Computed values

1. Ni2OH2 in Cmm2, #35: r2SCAN+rVV10 volume of the unit cell 1266 Å³, number of atoms in the cell 160
2. Ga3AlPAs3 in Pm, #6: SevenNet-0 (machine-learned potential) unit-cell volume 183.4 Å³, number of formula units Z 1
3. Mg(SCN)2 in C2/m: r²SCAN volume of the conventional unit cell 257.6 Å³, number of formula units Z 2
4. lanthanum oxide LaO2 in C2/m, #12: HSE06 unit-cell volume (Z = 4) 184.7 Å³, volume per atom 15.40 Å³
5. Sr2UNiO6 in Fm-3m: PBEsol+U unit-cell volume 534.2 Å³, number of atoms in the cell 40
6. tantalum diselenide in Fmm2, #42: r2SCAN+D3(BJ) unit cell volume 268.3 Å³, number of formula units Z 4
7. hexagonal iron selenide in P63/mmc, #194: CHGNet 0.3.0 (machine-learned potential) unit cell volume (4 atoms) 63.96 Å³
8. HfFe2Al intermetallic in Immm, #71: r²SCAN (remark: doubtful: the cells may be in different spin or electronic states, so their differences needn't come from the stated change) unit cell volume 107.0 Å³, number of atoms in the cell 8
9. tin disulfide in Fd-3m, #227: SevenNet-l3i5 (machine-learned potential) conventional cell volume 1171 Å³, number of atoms in the cell 48
10. ordered CuHgGaTe0.5S2.5 in P1, #1: PBEsol conventional cell volume (12 atoms) 261.1 Å³
11. AgRu2Al3In intermetallic in Amm2, #38: HSE06 unit cell volume (Z = 4) 432.3 Å³
12. RuIrSi4 in R-3m: PBEsol unit cell volume (hexagonal axes) 268.7 Å³, number of formula units Z 3
13. Cu3AsSe2S2 in C2: r²SCAN unit cell volume (Z = 2) 314.7 Å³
14. copper(II) fluoride in Pbcn, #60: r²SCAN unit cell volume 136.3 Å³, number of formula units Z 4
15. calcium magnesium oxide Ca2MgO3 in P-3m1, #164: r²SCAN volume of the conventional unit cell 73.50 Å³, number of atoms in the cell 6, volume per atom 12.25 Å³
16. SiB2O5 in C2, #5: PBE volume of the unit cell 742.7 Å³, number of formula units Z 4
17. 1T-palladium diselenide: r2SCAN+D3(BJ) cell volume V 59.23 Å³, number of atoms in the cell 3, volume per atom 19.74 Å³
18. anti-K2NiF4-type Sr4P2O: SevenNet-0 (machine-learned potential) unit-cell volume (14 atoms) 374.6 Å³
19. Nb2WMo2 intermetallic in C2/m, #12: PET-MAD-S 1.6 (machine-learned potential) cell volume V 166.7 Å³, number of atoms in the cell 10
20. indium lithium oxide InLi7O4 in C2/m, #12: PBEsol unit-cell volume 301.5 Å³, number of formula units Z 2
21. rutile niobium dioxide in P42/mnm, #136: PET-OMat-S (machine-learned potential) unit-cell volume (Z = 2) 73.70 Å³, volume per atom 12.28 Å³
22. Sc3Ir2Hg3 intermetallic in P-62m, #189: HSE06 cell volume V 155.0 Å³, number of atoms in the cell 8
23. Ba2Se2S in P-1, #2: r²SCAN unit cell volume 165.9 Å³, number of formula units Z 1
24. chromium(II) bromide in P-1, #2: PBE+D3(BJ) volume of the unit cell (3 atoms) 76.92 Å³
25. Cu3Au-type Mn3Ge: PBE unit cell volume 50.72 Å³, number of atoms in the cell 4
26. C4H4N8 in P21/c: rVV10 conventional cell volume 324.7 Å³, number of atoms in the cell 32, volume per atom 10.15 Å³
27. sodium hexafluorobismuthate in R-3, #148: r2SCAN+rVV10 unit-cell volume (hexagonal axes, 24 atoms) 353.3 Å³
28. CaY6Li intermetallic in P-6m2, #187: PBE cell volume V 258.4 Å³, number of atoms in the cell 8
29. scandium tungsten nitride ScWN3 in Pmc21, #26: PBEsol unit cell volume 116.7 Å³, number of formula units Z 2
30. BaLiSeF in P4/nmm, #129: PBEsol cell volume 166.5 Å³, number of formula units Z 2
31. Ti2AsSe2 in R-3m, #166: r2SCAN+rVV10 unit cell volume (hexagonal axes) 301.4 Å³, number of formula units Z 3
32. silver gold indium sulfide AgAuIn2S4 in I-42m, #121: r2SCAN+rVV10 conventional cell volume 383.7 Å³, number of formula units Z 2